calcio-olivine (calcium orthosilicate), Si interstitial (Siᵢ); r2SCAN with HSE06 band edges (remark: further charges may be stable); zero-phonon line energy E_ZPL for capture of a hole by the defect with charge +3: 3.15 eV; relaxation energy E_rel (hole capture, initial charge +3): 2.86 eV; mean energy of the phonons coupled to hole capture by a centre of charge +3: 60 meV; S (Huang–Rhys, lower bound) for h⁺ capture at q = +3: 47.8; ΔE_b (classical, nonradiative hole capture, q = +3): 0.01 eV
MgZnSeS in R3m, Li on Mg's site; r2SCAN with HSE06 band edges (remark: further charges may be stable); zero-phonon line (ZPL) for electron capture at q = 0: 2.45 eV; relaxation energy for electron capture in charge state 0: 0.67 eV; mean phonon energy E_ph for capture of an electron by the 0 charge state: 24 meV; lower-bound Huang-Rhys factor for capture of an electron by the defect with charge 0: 28.5; classical electron capture barrier for charge state 0: 1.18 eV; PL band maximum ħω_max for radiative capture of a CBM electron in charge state 0: 1.78 eV
AgPS in Pnma, vacant P site (Va_P); r2SCAN with HSE06 band edges; zero-phonon line energy E_ZPL for capture of a hole by the defect with charge 0: 0.49 eV; relaxation energy E_rel (hole capture, initial charge 0): 0.46 eV; mean energy of the phonons coupled to hole capture by a centre of charge 0: 22 meV; S (Huang–Rhys, lower bound) for h⁺ capture at q = 0: 21.1; ΔE_b (classical, nonradiative hole capture, q = 0): 0.00 eV
rocksalt strontium monosulfide in Fm-3m, O substitutional on S (O_S); r2SCAN+rVV10 with HSE06 band edges; zero-phonon line (ZPL) for electron capture at q = +1: 3.26 eV; relaxation energy for electron capture in charge state +1: 0.86 eV; mean phonon energy E_ph for capture of an electron by the +1 charge state: 20 meV; lower-bound Huang-Rhys factor for capture of an electron by the defect with charge +1: 42.5; classical electron capture barrier for charge state +1: 1.68 eV; PL band maximum ħω_max for radiative capture of a CBM electron in charge state +1: 2.40 eV
LaPS₄ in I4₁/acd, Ca substitutional on La (Ca_La), at (0, 0.25, 0.38), Wyckoff 8a; r2SCAN+rVV10 with HSE06 band edges; zero-phonon line (ZPL) for electron capture at q = 0: 2.72 eV; relaxation energy for electron capture in charge state 0: 0.77 eV; mean phonon energy E_ph for capture of an electron by the 0 charge state: 34 meV; lower-bound Huang-Rhys factor for capture of an electron by the defect with charge 0: 22.4; classical electron capture barrier for charge state 0: 1.24 eV; PL band maximum ħω_max for radiative capture of a CBM electron in charge state 0: 1.95 eV
cadmium beryllium selenide CdBe₂Se₃ in Fdd2, Be interstitial (Beᵢ); r2SCAN with HSE06 band edges; zero-phonon line energy E_ZPL for capture of a hole by the defect with charge +1: 2.39 eV; relaxation energy E_rel (hole capture, initial charge +1): 0.98 eV; mean energy of the phonons coupled to hole capture by a centre of charge +1: 30 meV; S (Huang–Rhys, lower bound) for h⁺ capture at q = +1: 32.8; ΔE_b (classical, nonradiative hole capture, q = +1): 0.51 eV; emission maximum assuming radiative hole capture by a center of charge +1: 1.42 eV
Sr2CaO3 in P-3m1, O vacancy, site 2d at 1/3 2/3 0.85; r2SCAN with HSE06 band edges (remark: further charges may be stable); zero-phonon line (ZPL) for electron capture at q = +2: 2.61 eV; relaxation energy for electron capture in charge state +2: 0.80 eV; mean phonon energy E_ph for capture of an electron by the +2 charge state: 49 meV; lower-bound Huang-Rhys factor for capture of an electron by the defect with charge +2: 16.5; classical electron capture barrier for charge state +2: 1.01 eV; PL band maximum ħω_max for radiative capture of a CBM electron in charge state +2: 1.80 eV
KZn₂(BO₃)Cl₂ in R32, vacant Cl site (Va_Cl); r2SCAN with HSE06 band edges; zero-phonon line energy E_ZPL for capture of a hole by the defect with charge 0: 3.96 eV; relaxation energy E_rel (hole capture, initial charge 0): 1.90 eV; mean energy of the phonons coupled to hole capture by a centre of charge 0: 44 meV; ΔE_b (classical, nonradiative hole capture, q = 0): 0.56 eV; emission maximum assuming radiative hole capture by a center of charge 0: 2.05 eV; emission bandwidth at 300 K for hole capture by a center of charge 0: 0.82 eV
indium gallium arsenide InGa₂As₃ in Cc, vacant As site (Va_As), at (0.36, 0.41, 0.11), Wyckoff 4a; r2SCAN+rVV10 with HSE06 band edges; zero-phonon line energy E_ZPL for capture of a hole by the defect with charge 0: 0.51 eV; relaxation energy E_rel (hole capture, initial charge 0): 0.40 eV; mean energy of the phonons coupled to hole capture by a centre of charge 0: 11 meV; S (Huang–Rhys, lower bound) for h⁺ capture at q = 0: 37.0; ΔE_b (classical, nonradiative hole capture, q = 0): 0.01 eV
indium molybdenum oxide In₂MoO₆ in P4₂/mnm, O interstitial (Oᵢ); r2SCAN with HSE06 band edges (remark: further charges may be stable); zero-phonon line energy E_ZPL for capture of a hole by the defect with charge -2: 1.63 eV; ΔE_b (classical, nonradiative hole capture, q = -2): 0.09 eV
Ba₅Se₄S in Immm, vacant Ba site (Va_Ba), at (0, 0, 0), Wyckoff 2a; r2SCAN+rVV10 with HSE06 band edges (remark: further charges may be stable); zero-phonon line (ZPL) for electron capture at q = -1: 2.01 eV; relaxation energy for electron capture in charge state -1: 0.40 eV; mean phonon energy E_ph for capture of an electron by the -1 charge state: 16 meV; lower-bound Huang-Rhys factor for capture of an electron by the defect with charge -1: 24.3; classical electron capture barrier for charge state -1: 1.63 eV; PL band maximum ħω_max for radiative capture of a CBM electron in charge state -1: 1.61 eV
strontium calcium selenide SrCaSe₂ in P4/nmm, N substitutional on Se (N_Se), 2c position, (x, y, z) = (0.25, 0.25, 0.87); r2SCAN+rVV10 with HSE06 band edges (remark: further charges may be stable); zero-phonon line (ZPL) for electron capture at q = 0: 1.73 eV; relaxation energy for electron capture in charge state 0: 0.70 eV; mean phonon energy E_ph for capture of an electron by the 0 charge state: 19 meV; lower-bound Huang-Rhys factor for capture of an electron by the defect with charge 0: 36.3; classical electron capture barrier for charge state 0: 0.38 eV; PL band maximum ħω_max for radiative capture of a CBM electron in charge state 0: 1.03 eV
SrZrF₆ (strontium hexafluorozirconate) in Cmme, Zr-on-Sr antisite defect (Zr_Sr); r2SCAN with HSE06 band edges (remark: further charges may be stable); zero-phonon line energy E_ZPL for capture of a hole by the defect with charge +1: 6.22 eV; relaxation energy E_rel (hole capture, initial charge +1): 1.92 eV; mean energy of the phonons coupled to hole capture by a centre of charge +1: 52 meV; ΔE_b (classical, nonradiative hole capture, q = +1): 2.41 eV; emission maximum assuming radiative hole capture by a center of charge +1: 4.30 eV; emission bandwidth at 300 K for hole capture by a center of charge +1: 0.85 eV
AgAuCl₄ (silver tetrachloroaurate) in C2/c, Ag-on-Au antisite defect (Ag_Au); r2SCAN+rVV10 with HSE06 band edges (remark: further charges may be stable); zero-phonon line energy E_ZPL for capture of a hole by the defect with charge -1: 1.27 eV; relaxation energy E_rel (hole capture, initial charge -1): 0.37 eV; mean energy of the phonons coupled to hole capture by a centre of charge -1: 20 meV; S (Huang–Rhys, lower bound) for h⁺ capture at q = -1: 18.2; ΔE_b (classical, nonradiative hole capture, q = -1): 0.55 eV; emission maximum assuming radiative hole capture by a center of charge -1: 0.90 eV
titanite (calcium titanosilicate) in C2/c, vacant Si site (Va_Si); r2SCAN with HSE06 band edges (remark: further charges may be stable); zero-phonon line energy E_ZPL for capture of a hole by the defect with charge -3: 2.36 eV; ΔE_b (classical, nonradiative hole capture, q = -3): 0.02 eV
β-Ca₃Al₂N₄, Al-on-N antisite defect (Al_N), 8f lattice site located at 0.12, 0.32, 0.02; r2SCAN with HSE06 band edges; zero-phonon line (ZPL) for electron capture at q = +1: 1.97 eV; classical electron capture barrier for charge state +1: 0.00 eV
h-boron nitride in P6₃/mmc, vacant B site (Va_B); HSE; zero-phonon line (ZPL) for electron capture at q = 0: 3.93 eV; relaxation energy for electron capture in charge state 0: 0.44 eV; mean phonon energy E_ph for capture of an electron by the 0 charge state: 123 meV; lower-bound Huang-Rhys factor for capture of an electron by the defect with charge 0: 3.6; classical electron capture barrier for charge state 0: 6.94 eV; PL band maximum ħω_max for radiative capture of a CBM electron in charge state 0: 3.49 eV
Rb₆InP₃S₁₄ in C2/c, Br substitutional on S (Br_S), 8f lattice site located at 0.07, 0.05, 0.35; r2SCAN+rVV10 with HSE06 band edges; zero-phonon line energy E_ZPL for capture of a hole by the defect with charge 0: 1.53 eV; relaxation energy E_rel (hole capture, initial charge 0): 1.09 eV; mean energy of the phonons coupled to hole capture by a centre of charge 0: 24 meV; S (Huang–Rhys, lower bound) for h⁺ capture at q = 0: 45.6; ΔE_b (classical, nonradiative hole capture, q = 0): 0.04 eV
SrO3 in Aea2, interstitial H; r2SCAN with HSE06 band edges; zero-phonon line (ZPL) for electron capture at q = 0: 3.68 eV; relaxation energy for electron capture in charge state 0: 1.85 eV; PL band maximum ħω_max for radiative capture of a CBM electron in charge state 0: 1.83 eV; emission linewidth at 300 K for electron capture by the 0 charge state: 0.89 eV
RhPSe in P2₁3, F substitutional on Se (F_Se); r2SCAN with HSE06 band edges; zero-phonon line energy E_ZPL for capture of a hole by the defect with charge 0: 1.50 eV; relaxation energy E_rel (hole capture, initial charge 0): 0.48 eV; mean energy of the phonons coupled to hole capture by a centre of charge 0: 18 meV; S (Huang–Rhys, lower bound) for h⁺ capture at q = 0: 26.7; ΔE_b (classical, nonradiative hole capture, q = 0): 0.54 eV; emission maximum assuming radiative hole capture by a center of charge 0: 1.02 eV
barium scandium aluminum oxide Ba₆Sc₂Al₄O₁₅ in P2/c, Mg substitutional on Al (Mg_Al), 4g site at (0.25, 0.25, 0.05); r2SCAN with HSE06 band edges (remark: further charges may be stable); zero-phonon line (ZPL) for electron capture at q = 0: 4.21 eV; relaxation energy for electron capture in charge state 0: 1.20 eV; mean phonon energy E_ph for capture of an electron by the 0 charge state: 52 meV; lower-bound Huang-Rhys factor for capture of an electron by the defect with charge 0: 22.9; classical electron capture barrier for charge state 0: 1.89 eV; PL band maximum ħω_max for radiative capture of a CBM electron in charge state 0: 3.01 eV
SiS2-type beryllium diiodide, Te substitutional on I (Te_I); r2SCAN+rVV10 with HSE06 band edges; zero-phonon line (ZPL) for electron capture at q = 0: 2.61 eV; relaxation energy for electron capture in charge state 0: 0.43 eV; mean phonon energy E_ph for capture of an electron by the 0 charge state: 43 meV; classical electron capture barrier for charge state 0: 2.79 eV; PL band maximum ħω_max for radiative capture of a CBM electron in charge state 0: 2.18 eV; emission linewidth at 300 K for electron capture by the 0 charge state: 0.39 eV
Li₂In₂SiSe₆ in Cc, In-on-Si antisite defect (In_Si); r2SCAN+rVV10 with HSE06 band edges; zero-phonon line (ZPL) for electron capture at q = 0: 1.81 eV; relaxation energy for electron capture in charge state 0: 0.43 eV; mean phonon energy E_ph for capture of an electron by the 0 charge state: 21 meV; lower-bound Huang-Rhys factor for capture of an electron by the defect with charge 0: 20.0; classical electron capture barrier for charge state 0: 1.11 eV; PL band maximum ħω_max for radiative capture of a CBM electron in charge state 0: 1.38 eV
Ba₄Nb₂TeO₁₂ in R3m, Te interstitial (Teᵢ); r2SCAN with HSE06 band edges (remark: further charges may be stable); zero-phonon line energy E_ZPL for capture of a hole by the defect with charge +5: 2.50 eV; relaxation energy E_rel (hole capture, initial charge +5): 1.51 eV; mean energy of the phonons coupled to hole capture by a centre of charge +5: 73 meV; S (Huang–Rhys, lower bound) for h⁺ capture at q = +5: 20.7; ΔE_b (classical, nonradiative hole capture, q = +5): 0.16 eV; emission maximum assuming radiative hole capture by a center of charge +5: 0.99 eV
indium gallium nitride InGa₃N₄ in Cm, N interstitial (Nᵢ); r2SCAN with HSE06 band edges; zero-phonon line energy E_ZPL for capture of a hole by the defect with charge 0: 1.74 eV; relaxation energy E_rel (hole capture, initial charge 0): 0.75 eV; mean energy of the phonons coupled to hole capture by a centre of charge 0: 90 meV; S (Huang–Rhys, lower bound) for h⁺ capture at q = 0: 8.4; ΔE_b (classical, nonradiative hole capture, q = 0): 0.33 eV; emission maximum assuming radiative hole capture by a center of charge 0: 1.00 eV
sulvanite Cu3NbTe4 in P-43m, I on Te's site; r2SCAN+rVV10 with HSE06 band edges (remark: further charges may be stable); zero-phonon line energy E_ZPL for capture of a hole by the defect with charge 0: 1.07 eV; relaxation energy E_rel (hole capture, initial charge 0): 0.08 eV; emission maximum assuming radiative hole capture by a center of charge 0: 0.99 eV; emission bandwidth at 300 K for hole capture by a center of charge 0: 0.15 eV
AlN in F-43m, interstitial Al; r2SCAN with HSE06 band edges (remark: further charges may be stable); zero-phonon line energy E_ZPL for capture of a hole by the defect with charge +2: 3.66 eV; relaxation energy E_rel (hole capture, initial charge +2): 0.32 eV; mean energy of the phonons coupled to hole capture by a centre of charge +2: 77 meV; S (Huang–Rhys, lower bound) for h⁺ capture at q = +2: 4.2; ΔE_b (classical, nonradiative hole capture, q = +2): 8.69 eV; emission maximum assuming radiative hole capture by a center of charge +2: 3.34 eV
barium silver palladium fluoride BaAg₂PdF₆ in C2/m, F interstitial (Fᵢ); r2SCAN with HSE06 band edges (remark: further charges may be stable); zero-phonon line (ZPL) for electron capture at q = 0: 1.96 eV; relaxation energy for electron capture in charge state 0: 1.00 eV; mean phonon energy E_ph for capture of an electron by the 0 charge state: 39 meV; lower-bound Huang-Rhys factor for capture of an electron by the defect with charge 0: 25.3; classical electron capture barrier for charge state 0: 0.23 eV; PL band maximum ħω_max for radiative capture of a CBM electron in charge state 0: 0.96 eV
Na₂BeSiO₄ in P2₁/c, Al substitutional on Si (Al_Si); r2SCAN with HSE06 band edges (remark: further charges may be stable); zero-phonon line (ZPL) for electron capture at q = 0: 4.95 eV; relaxation energy for electron capture in charge state 0: 0.94 eV; mean phonon energy E_ph for capture of an electron by the 0 charge state: 77 meV; lower-bound Huang-Rhys factor for capture of an electron by the defect with charge 0: 12.2; classical electron capture barrier for charge state 0: 4.27 eV; PL band maximum ħω_max for radiative capture of a CBM electron in charge state 0: 4.01 eV
Wadsley–Roth Nb₉O₂₁(PO₄) in I-4, C substitutional on O (C_O), 8g site at (0.05, 0.12, -0.0); r2SCAN with HSE06 band edges (remark: By its imaginary polar vibration the perfect crystal would distort at 0 K, and these numbers are for the undistorted form); zero-phonon line energy E_ZPL for capture of a hole by the defect with charge +2: 2.55 eV; relaxation energy E_rel (hole capture, initial charge +2): 1.12 eV; emission maximum assuming radiative hole capture by a center of charge +2: 1.43 eV; emission bandwidth at 300 K for hole capture by a center of charge +2: 0.76 eV
cristobalite-type boron arsenate, O interstitial (Oᵢ); r2SCAN with HSE06 band edges; zero-phonon line energy E_ZPL for capture of a hole by the defect with charge -1: 3.87 eV; relaxation energy E_rel (hole capture, initial charge -1): 2.08 eV; emission maximum assuming radiative hole capture by a center of charge -1: 1.79 eV; emission bandwidth at 300 K for hole capture by a center of charge -1: 0.88 eV
CsTbZnSe3 in Cmcm, Tb vacancy; r2SCAN+rVV10 with HSE06 band edges (remark: further charges may be stable); zero-phonon line (ZPL) for electron capture at q = -2: 1.35 eV; relaxation energy for electron capture in charge state -2: 0.46 eV; mean phonon energy E_ph for capture of an electron by the -2 charge state: 18 meV; lower-bound Huang-Rhys factor for capture of an electron by the defect with charge -2: 26.0; classical electron capture barrier for charge state -2: 0.43 eV; PL band maximum ħω_max for radiative capture of a CBM electron in charge state -2: 0.89 eV